First-principles data

DFT (r2SCAN) gives Sc₅ZrRu₆ (space group Immm, No. 71) an elastic modulus c44 of 49.3 GPa, an elastic modulus c55 of 97.0 GPa and an elastic modulus c66 of 49.5 GPa.
DFT (r2SCAN) gives Tm (space group Fm-3m) a number of interstitial electrons per formula unit of 0.05.
r2SCAN+U predicts that La2FeGeO6 (space group P-1) has an elastic modulus c24 of -6.7 GPa, an elastic modulus c25 of -3.4 GPa, an elastic modulus c26 of -5.4 GPa, an elastic modulus c34 of -9.2 GPa, an elastic modulus c35 of -15.9 GPa and an elastic modulus c36 of -1.4 GPa.
DFT (r2SCAN) gives Ni₅SiBi (space group P4/mmm, No. 123) a reflectivity at 450 nm of 48 %, a reflectivity at 550 nm of 55 %, a reflectivity at 633 nm of 60 % and a reflectivity at 650 nm of 61 %.